Simulation summary

formula; space group; theory; phonon-limited resistivity at 300 K along the most conductive direction (r2SCAN) [μΩ cm]; resistivity ratio of the least conductive to the most conductive direction at the r2SCAN level; phonon contribution to the resistivity at 77 K (Ziman formula, r2SCAN meta-GGA) [μΩ cm]; temperature coefficient of the phonon-limited resistivity at 300 K in r2SCAN [% per K]; r2SCAN Drude scattering time τ at 300 K [fs]; ħω_p (r²SCAN) [eV]
PtCuGa4; P4/mmm; r²SCAN; 10.40; 1.07; 2.03; 0.350; 7.7; 7.72
TiTaC2; I41/amd; r²SCAN; 15.27; 1.29; 1.49; 0.459; 7.8; 6.16